Calculated properties

Mn$_{3}$CuO$_{4}$ (Fmmm) by HSE (remark: another spin order may be lower) → net magnetic moment 10.0 μB/formula unit
Hg2Ni3PdS6 (P-3m1) by r²SCAN+rVV10 → magnetic moment per formula unit 0.00 μB